Calculations on Lu4TaNb3O16 (space group P2) with r²SCAN+rVV10 yield a total magnetic moment of 0.00 μB/formula unit.
With HLE17, we obtain for Fe<sub>4</sub>Pt<sub>2</sub>Pd<sub>3</sub> (space group C2/m, no. 12) a net moment of 13.97 μB/formula unit.
Calculations on CaYSi<sub>4</sub> (space group P-3m1, no. 164) with DFT-r2SCAN yield a magnetic moment per formula unit of 0.00 μB.
With SCAN, we obtain for NaTiSi<sub>2</sub>O<sub>6</sub> pyroxene (space group C2/c, no. 15) a net moment per formula unit of 1.0 μB.
Calculations on Na3MnH7 (space group Fmm2) with DFT-r2SCAN yield a total magnetic moment of 0.00 μB/formula unit.
Calculations on LuAu (space group Cmcm, no. 63) with DFT-r2SCAN yield a magnetic moment of 0.00 μB/formula unit.
Calculations on Y2Ag2V3O10 (space group I4/mmm) with PBE+U (remark: another spin order may be lower) yield a total magnetic moment of 2.63 μB per formula unit.
With DFT-r2SCAN, we obtain for RaMoF6 (space group R-3m) (remark: another spin order may be lower) a magnetic moment per formula unit of 2.00 μB.